Simulation summary

compound & symmetry & theory & result \\
\hline
Yb2Ge & #62 & DFT-r2SCAN & energy above hull (E_hull) 0.0 meV per atom; crystal binding energy relative to isolated atoms 3.37 eV per atom; electronic DOS g(EF) 0.42 per eV per atom; bare linear specific-heat coefficient γb 3.00 mJ/(mol K²); density 9.01 g/cc; ΔHf (incl. SOC) -0.721 eV per atom \\
CaZr2Zn9 & R-3m & DFT-r2SCAN & energy above hull (E_hull) 6 meV per atom; crystal binding energy relative to isolated atoms 2.54 eV per atom; electronic DOS g(EF) 0.44 per eV per atom; bare linear specific-heat coefficient γb 12.5 mJ/(mol K²); density 6.72 g/cc \\